First-principles data

Formula, Symmetry, Method, Remark, Result
ZnInTeI, R3m, r2SCAN+rVV10, -, net magnetic moment 0.00 μB per formula unit
Ti2FeIr, Fm-3m, LDA, -, total magnetic moment 0.71 μB/formula unit
Dy3Rh2PdBi3, P-62m, r2SCAN, 4f moments left out, magnetic moment per formula unit 0.00 μB
Li3LaSb2, P-3m1, r2SCAN, -, net magnetic moment per formula unit 0.00 μB
CdInAsTe, Pmn2_1, r2SCAN, -, total magnetic moment 0.00 μB/formula unit
Co3Pt2Fe3, R-3m, PBEsol, -, magnetic moment 14.44 μB/formula unit
Na2Ti3O7 (disodium trititanate), P2_1/m, r2SCAN+rVV10, -, net moment per formula unit 0.00 μB
TlCdCl3 (thallium cadmium trichloride), Pnma, HSE06+D3, -, net moment 0.00 μB/formula unit
MnAg10, C2/m, PBEsol, another spin order may be lower, magnetic moment per formula unit 4.13 μB
UCr4C4, I4/m, r2SCAN, -, total magnetic moment 0.00 μB per formula unit
HfFePd6, P4/mmm, r2SCAN, -, magnetic moment per formula unit 4.5 μB
Hg3S2I2, Imma, HSEsol, -, magnetic moment 0.00 μB/formula unit
LaV2Al20, Fd-3m, r2SCAN, -, net magnetic moment 0.00 μB per formula unit
Tl4BaTe3, R-3m, r2SCAN+rVV10, -, magnetic moment per formula unit 0.00 μB
Ba2NiF6, I4/mmm, r2SCAN, -, magnetic moment 0.00 μB/formula unit
CuZr3PS4, P2/m, r2SCAN, -, total spin moment 0.00 μB per formula unit
Na3TlBr6, P21/c, r2SCAN+rVV10, -, net magnetic moment per formula unit 0.00 μB
Li2ScBi, Fm-3m, PBEsol, -, magnetic moment 0.00 μB/formula unit
monoclinic copper monoxide, C2/c, AM05, -, net magnetic moment 0.00 μB per formula unit
CaLu2C6, C2/m, r2SCAN, -, net moment 0.00 μB per formula unit
rock-salt thorium monoselenide, -, r2SCAN, -, magnetic moment 0.00 μB/formula unit
Sr2RhO5, Pna21, r2SCAN, -, total spin moment per formula unit 0.00 μB
SrFeCo4O7, Cmc2_1, PBE+U, another spin order may be lower, magnetic moment per formula unit 4.00 μB
Na4MnOF4, P4/nmm, r2SCAN+U, -, net moment 0.00 μB/formula unit
CrRh6Ag, P4/mmm, PBEsol+SOC, -, net magnetic moment 0.48 μB per formula unit
FeRhSe4, P2_1/c, r2SCAN, -, total magnetic moment per formula unit 0.00 μB
Zr4Cu2N, Fd-3m, HSE06, the magnetic order is undecided, net magnetic moment per formula unit 1.46 μB
PbFCl-type lead fluoride iodide, -, r2SCAN, -, net magnetic moment 0.00 μB per formula unit
Na2FeF6, P4_2/mnm, r2SCAN+U, the magnetic order is undecided, magnetic moment per formula unit 4.00 μB
Ni2In-type strontium dihydride, -, r2SCAN, -, total magnetic moment 0.00 μB per formula unit
CsAlBr4 (cesium aluminum bromide), Pnma, r2SCAN+rVV10, -, net moment 0.00 μB/formula unit
Dy3CrS6, Pnnm, r2SCAN, 4f moments left out; the magnetic order is undecided, total magnetic moment per formula unit 3.0 μB